Simulation summary

When ordered PdSn0.0625Si0.9375 (space group Cm) is calculated with r²SCAN, the volume is 15.1 Å³/atom. When Ag4AlSnSb2 (space group P-4m2) is calculated with PBEsol, the volume is 20.3 Å³/atom. When Ba3Sc2O5I2 (space group I4/mmm) is calculated with r2SCAN+rVV10, the volume is 21.1 Å³/atom. We ran r²SCAN on TlUF6 (space group R-3) and found that its volume is 17.2 Å³/atom. We ran r²SCAN on Ag2CuGeS4 (space group I-4) and found that its volume is 20.7 Å³/atom. When CuRuO3 (space group R-3m) is calculated with r2SCAN+U, the volume is 12.1 Å³/atom. When MgYIr4 (space group F-43m) is calculated with r2SCAN+rVV10, the volume is 17.0 Å³/atom. When Ta20Os7Au3 (space group Amm2) is calculated with r²SCAN, the volume is 16.9 Å³/atom.